Calculated properties

When layered perovskite La₂Ag₂Ti₃O₁₀ is calculated with r2SCAN, the calculated smallest direct band-gap energy E_g,dir is 2.52 eV. We ran PBE on corundum-type In2O3 in R-3c (-1% biaxial strain in the (0001) plane) (remark: doubtful) and found that its total (electronic + ionic) dielectric constant is 13.2. When NaLuHg₂O₄ in P2/m is calculated with r2SCAN, the calculated smallest direct band-gap energy E_g,dir is 2.69 eV. We ran HSE06@PBE on wurtzite MgTe and found that its calculated E_g (direct) is 3.279 eV. When it is measured, the band gap is 3.49 eV (β, wurtzite, direct).